Calculated properties

According to r²SCAN+rVV10, YCl4 (yttrium chloride) (space group C2/m) has a Cv(50 K) of 52.0 J/(mol K), a Cv(100 K) of 83.5 J/(mol K), a Cv(200 K) of 109.0 J/(mol K), a Cv(298 K) of 116.5 J/(mol K), a Cv(600 K) of 122.5 J/(mol K) and a Cv(1000 K) of 124.0 J/(mol K).
At the r²SCAN+rVV10 level, antifluorite Rb2O shows a Cv(50 K) of 33.0 J/(mol K), a Cv(100 K) of 55.5 J/(mol K), a Cv(200 K) of 68.4 J/(mol K), a Cv(298 K) of 71.7 J/(mol K), a Cv(600 K) of 74.1 J/(mol K) and a Cv(1000 K) of 74.4 J/(mol K). When Rb2O (Fm-3m) is measured, the heat capacity is 74 J/(mol K) (298.15 K).
According to DFT-r2SCAN, La2O2(CN2) (space group P-3m1) has a Cv(50 K) of 24.5 J/(mol K), a Cv(100 K) of 66.5 J/(mol K), a Cv(200 K) of 112.0 J/(mol K), a Cv(298 K) of 132.3 J/(mol K), a Cv(600 K) of 155.4 J/(mol K) and a Cv(1000 K) of 165.2 J/(mol K).
At the DFT-r2SCAN level, L12 LaSn3 (space group Pm-3m) shows a Cv(50 K) of 63.6 J/(mol K), a Cv(100 K) of 87.6 J/(mol K), a Cv(200 K) of 96.4 J/(mol K), a Cv(298 K) of 98.4 J/(mol K), a Cv(600 K) of 99.2 J/(mol K) and a Cv(1000 K) of 99.6 J/(mol K).
At the r²SCAN+rVV10 level, Sn5Se4 (tin selenide) (space group P2_1/c) shows a Cv(50 K) of 115.2 J/(mol K), a Cv(100 K) of 180.0 J/(mol K), a Cv(200 K) of 211.5 J/(mol K), a Cv(298 K) of 218.7 J/(mol K), a Cv(600 K) of 223.2 J/(mol K) and a Cv(1000 K) of 224.1 J/(mol K).
At the DFT-r2SCAN level, Co4SnS8 (space group F-43m) shows a Cv(50 K) of 39 J/(mol K), a Cv(100 K) of 125 J/(mol K), a Cv(200 K) of 239 J/(mol K), a Cv(298 K) of 281 J/(mol K), a Cv(600 K) of 312 J/(mol K) and a Cv(1000 K) of 320 J/(mol K).
At the DFT-r2SCAN level, NaCdPO4 (space group Pnma) shows a Cv(50 K) of 23.8 J/(mol K), a Cv(100 K) of 60.2 J/(mol K), a Cv(200 K) of 101.5 J/(mol K), a Cv(298 K) of 124.6 J/(mol K), a Cv(600 K) of 155.4 J/(mol K) and a Cv(1000 K) of 166.6 J/(mol K).
At the r²SCAN+rVV10 level, CrSiTe3 (space group R-3) shows a Cv(50 K) of 45.5 J/(mol K), a Cv(100 K) of 80.5 J/(mol K), a Cv(200 K) of 107.0 J/(mol K), a Cv(298 K) of 115.5 J/(mol K), a Cv(600 K) of 122.0 J/(mol K) and a Cv(1000 K) of 124.0 J/(mol K).
At the r²SCAN+rVV10 level, CmHCl2 (space group R3m) shows a Cv(50 K) of 0.71 k_B per atom, a Cv(100 K) of 1.52 k_B per atom, a Cv(200 K) of 2.04 k_B per atom, a Cv(298 K) of 2.26 k_B per atom, a Cv(600 K) of 2.66 k_B per atom and a Cv(1000 K) of 2.85 k_B per atom.
According to r²SCAN+rVV10, K2BiScTe4 (space group P2/m) has a Cv(50 K) of 104.8 J/(mol K), a Cv(100 K) of 164.0 J/(mol K), a Cv(200 K) of 189.6 J/(mol K), a Cv(298 K) of 194.4 J/(mol K), a Cv(600 K) of 198.4 J/(mol K) and a Cv(1000 K) of 199.2 J/(mol K).
According to DFT-r2SCAN, KGd(CO3)2 (space group C2/c) has a Cv(50 K) of 43 J/(mol K), a Cv(100 K) of 94 J/(mol K), a Cv(200 K) of 138 J/(mol K), a Cv(298 K) of 163 J/(mol K), a Cv(600 K) of 208 J/(mol K) and a Cv(1000 K) of 231 J/(mol K).
According to r²SCAN+rVV10, Cr2Te2BrCl (space group Pmm2) has a Cv(50 K) of 51.0 J/(mol K), a Cv(100 K) of 100.8 J/(mol K), a Cv(200 K) of 133.2 J/(mol K), a Cv(298 K) of 141.6 J/(mol K), a Cv(600 K) of 147.6 J/(mol K) and a Cv(1000 K) of 148.8 J/(mol K).
According to DFT-r2SCAN, CuBC4N4 (space group P-43m) has a Cv(50 K) of 37 J/(mol K), a Cv(100 K) of 80 J/(mol K), a Cv(200 K) of 135 J/(mol K), a Cv(298 K) of 164 J/(mol K), a Cv(600 K) of 202 J/(mol K) and a Cv(1000 K) of 223 J/(mol K).
According to DFT-r2SCAN, Dy2Fe2Si2C (space group C2/m) has a Cv(50 K) of 31.5 J/(mol K), a Cv(100 K) of 77.7 J/(mol K), a Cv(200 K) of 128.1 J/(mol K), a Cv(298 K) of 148.4 J/(mol K), a Cv(600 K) of 166.6 J/(mol K) and a Cv(1000 K) of 171.5 J/(mol K).
At the r²SCAN+U level, inverse weberite MnVF5·2H2O shows a Cv(50 K) of 43 J/(mol K), a Cv(100 K) of 103 J/(mol K), a Cv(200 K) of 182 J/(mol K), a Cv(298 K) of 221 J/(mol K), a Cv(600 K) of 264 J/(mol K) and a Cv(1000 K) of 283 J/(mol K).
According to DFT-r2SCAN, Ti5TaC6 (titanium tantalum carbide) (space group C2/m) has a Cv(50 K) of 12 J/(mol K), a Cv(100 K) of 56 J/(mol K), a Cv(200 K) of 148 J/(mol K), a Cv(298 K) of 206 J/(mol K), a Cv(600 K) of 270 J/(mol K) and a Cv(1000 K) of 288 J/(mol K).
At the r²SCAN+U level, NiTeO4 (space group P2_1/c) shows a Cv(50 K) of 10.8 J/(mol K), a Cv(100 K) of 39.6 J/(mol K), a Cv(200 K) of 84.0 J/(mol K), a Cv(298 K) of 109.2 J/(mol K), a Cv(600 K) of 136.8 J/(mol K) and a Cv(1000 K) of 144.6 J/(mol K).
According to r²SCAN+U, VSb(PO4)2 (space group P2_1/m) has a Cv(50 K) of 30 J/(mol K), a Cv(100 K) of 80 J/(mol K), a Cv(200 K) of 154 J/(mol K), a Cv(298 K) of 198 J/(mol K), a Cv(600 K) of 260 J/(mol K) and a Cv(1000 K) of 283 J/(mol K).
At the r²SCAN+rVV10 level, Rb2CuTaS4 (rubidium copper tantalum sulfide) (space group Fddd) shows a Cv(50 K) of 79.2 J/(mol K), a Cv(100 K) of 128.8 J/(mol K), a Cv(200 K) of 169.6 J/(mol K), a Cv(298 K) of 184.0 J/(mol K), a Cv(600 K) of 195.2 J/(mol K) and a Cv(1000 K) of 197.6 J/(mol K).
At the r²SCAN+rVV10 level, In2Te5 (space group I4/m) shows a Cv(50 K) of 95.9 J/(mol K), a Cv(100 K) of 144.2 J/(mol K), a Cv(200 K) of 165.9 J/(mol K), a Cv(298 K) of 170.8 J/(mol K), a Cv(600 K) of 173.6 J/(mol K) and a Cv(1000 K) of 174.3 J/(mol K).
According to DFT-r2SCAN, KHC3O2 (space group P2_1/c) has a Cv(50 K) of 24.5 J/(mol K), a Cv(100 K) of 49.0 J/(mol K), a Cv(200 K) of 74.9 J/(mol K), a Cv(298 K) of 93.8 J/(mol K), a Cv(600 K) of 130.2 J/(mol K) and a Cv(1000 K) of 151.2 J/(mol K).
According to DFT-r2SCAN, η-AuSn4 (space group Ccce) has a Cv(50 K) of 79.0 J/(mol K), a Cv(100 K) of 109.5 J/(mol K), a Cv(200 K) of 120.5 J/(mol K), a Cv(298 K) of 123.0 J/(mol K), a Cv(600 K) of 124.0 J/(mol K) and a Cv(1000 K) of 124.5 J/(mol K).
According to DFT-r2SCAN, La2WN4 (space group Fddd) has a Cv(50 K) of 33.6 J/(mol K), a Cv(100 K) of 71.4 J/(mol K), a Cv(200 K) of 113.4 J/(mol K), a Cv(298 K) of 135.8 J/(mol K), a Cv(600 K) of 161.7 J/(mol K) and a Cv(1000 K) of 169.4 J/(mol K).
According to DFT-r2SCAN, LaYV2O8 (lanthanum yttrium vanadium oxide) (space group I-4m2) has a Cv(50 K) of 37 J/(mol K), a Cv(100 K) of 104 J/(mol K), a Cv(200 K) of 184 J/(mol K), a Cv(298 K) of 224 J/(mol K), a Cv(600 K) of 272 J/(mol K) and a Cv(1000 K) of 289 J/(mol K).
At the DFT-r2SCAN level, Li2Ti6O13 (lithium titanium oxide) (space group C2/m) shows a Cv(50 K) of 36 J/(mol K), a Cv(100 K) of 132 J/(mol K), a Cv(200 K) of 294 J/(mol K), a Cv(298 K) of 384 J/(mol K), a Cv(600 K) of 479 J/(mol K) and a Cv(1000 K) of 506 J/(mol K).
According to DFT-r2SCAN, Nb4Co5Bi5 intermetallic (space group I-4) has a Cv(50 K) of 95 J/(mol K), a Cv(100 K) of 214 J/(mol K), a Cv(200 K) of 304 J/(mol K), a Cv(298 K) of 328 J/(mol K), a Cv(600 K) of 343 J/(mol K) and a Cv(1000 K) of 347 J/(mol K).
At the r²SCAN+U level, La2FeAlO6 (lanthanum iron aluminum oxide) (space group R-3) shows a Cv(50 K) of 31 J/(mol K), a Cv(100 K) of 82 J/(mol K), a Cv(200 K) of 157 J/(mol K), a Cv(298 K) of 195 J/(mol K), a Cv(600 K) of 233 J/(mol K) and a Cv(1000 K) of 243 J/(mol K).
According to r²SCAN+U, BiFeSbO6 (space group P312) has a Cv(50 K) of 27.9 J/(mol K), a Cv(100 K) of 72.9 J/(mol K), a Cv(200 K) of 141.3 J/(mol K), a Cv(298 K) of 177.3 J/(mol K), a Cv(600 K) of 210.6 J/(mol K) and a Cv(1000 K) of 219.6 J/(mol K).
At the r²SCAN+rVV10 level, Ba3SeS2 (space group Immm) shows a Cv(50 K) of 66.6 J/(mol K), a Cv(100 K) of 115.2 J/(mol K), a Cv(200 K) of 139.2 J/(mol K), a Cv(298 K) of 144.6 J/(mol K), a Cv(600 K) of 148.2 J/(mol K) and a Cv(1000 K) of 149.4 J/(mol K).
At the DFT-r2SCAN level, Ba2HfTiO6 (space group P4mm) shows a Cv(50 K) of 40 J/(mol K), a Cv(100 K) of 99 J/(mol K), a Cv(200 K) of 171 J/(mol K), a Cv(298 K) of 204 J/(mol K), a Cv(600 K) of 236 J/(mol K) and a Cv(1000 K) of 244 J/(mol K).
At the DFT-r2SCAN level, ThPd2Si2 (thorium palladium silicide) (space group I4/mmm) shows a Cv(50 K) of 41.5 J/(mol K), a Cv(100 K) of 76.5 J/(mol K), a Cv(200 K) of 106.0 J/(mol K), a Cv(298 K) of 115.5 J/(mol K), a Cv(600 K) of 122.0 J/(mol K) and a Cv(1000 K) of 124.0 J/(mol K).
According to DFT-r2SCAN, Y(CN2)F (space group Cmcm) has a Cv(50 K) of 10.5 J/(mol K), a Cv(100 K) of 36.0 J/(mol K), a Cv(200 K) of 71.0 J/(mol K), a Cv(298 K) of 87.5 J/(mol K), a Cv(600 K) of 106.5 J/(mol K) and a Cv(1000 K) of 116.0 J/(mol K).